First-principles data

formula & symmetry & method & result \\
\hline
LuSF & R-3m & r2SCAN meta-GGA & percentage lattice strain Δa/a at 1% volume dilatation 0.35; relative change in cell parameter c (%) for a relative volume change of 1% 0.31 \\
rutile ZnF2 & P42/mnm & r2SCAN meta-GGA & percentage lattice strain Δa/a at 1% volume dilatation 0.42; relative change in cell parameter c (%) for a relative volume change of 1% 0.16 \\
SrCaZnN2 & I4mm & r2SCAN meta-GGA & percentage lattice strain Δa/a at 1% volume dilatation 0.40; relative change in cell parameter c (%) for a relative volume change of 1% 0.21 \\
Fe3Co4Ge2 & P-3m1 & r2SCAN meta-GGA & percentage lattice strain Δa/a at 1% volume dilatation 0.32; relative change in cell parameter c (%) for a relative volume change of 1% 0.35 \\
Ba2Sb & I4/mmm & r²SCAN+rVV10 & percentage lattice strain Δa/a at 1% volume dilatation 0.41; relative change in cell parameter c (%) for a relative volume change of 1% 0.18 \\
IrPdB & Fdd2 & r2SCAN meta-GGA & percentage lattice strain Δa/a at 1% volume dilatation 0.36; percentage b-axis strain at 1% volumetric strain 0.33; relative change in cell parameter c (%) for a relative volume change of 1% 0.31 \\
Sc2RuAl3 & P63/mmc & r2SCAN meta-GGA & percentage lattice strain Δa/a at 1% volume dilatation 0.37; relative change in cell parameter c (%) for a relative volume change of 1% 0.26 \\
orthorhombic KBF4 & - & r2SCAN meta-GGA & percentage lattice strain Δa/a at 1% volume dilatation 0.29; percentage b-axis strain at 1% volumetric strain 0.38; relative change in cell parameter c (%) for a relative volume change of 1% 0.33 \\
Sr5P3F & P63/mcm & r²SCAN+rVV10 & percentage lattice strain Δa/a at 1% volume dilatation 0.21; relative change in cell parameter c (%) for a relative volume change of 1% 0.57 \\
chalcopyrite ZnGeAs2 & - & r2SCAN meta-GGA & percentage lattice strain Δa/a at 1% volume dilatation 0.34; relative change in cell parameter c (%) for a relative volume change of 1% 0.33 \\
Zr3TaN4 & R-3m & r2SCAN meta-GGA & percentage lattice strain Δa/a at 1% volume dilatation 0.33; relative change in cell parameter c (%) for a relative volume change of 1% 0.34 \\
In3Se4 & R-3m & r²SCAN+rVV10 & percentage lattice strain Δa/a at 1% volume dilatation 0.17; relative change in cell parameter c (%) for a relative volume change of 1% 0.66 \\
Sr2ZnRuO6 & C2/m & r2SCAN meta-GGA & percentage lattice strain Δa/a at 1% volume dilatation 0.33; percentage b-axis strain at 1% volumetric strain 0.35; relative change in cell parameter c (%) for a relative volume change of 1% 0.29 \\
high-temperature clinoenstatite (MgSiO3) & - & r2SCAN meta-GGA & percentage lattice strain Δa/a at 1% volume dilatation 0.30; percentage b-axis strain at 1% volumetric strain 0.45; relative change in cell parameter c (%) for a relative volume change of 1% 0.30 \\
SnTe & Pnma & r²SCAN+rVV10 & percentage lattice strain Δa/a at 1% volume dilatation 0.33; percentage b-axis strain at 1% volumetric strain 0.09; relative change in cell parameter c (%) for a relative volume change of 1% 0.58 \\
Ca2V2O7(O2) & C2/c & r2SCAN meta-GGA & percentage lattice strain Δa/a at 1% volume dilatation 0.44; percentage b-axis strain at 1% volumetric strain 0.15; relative change in cell parameter c (%) for a relative volume change of 1% 0.55 \\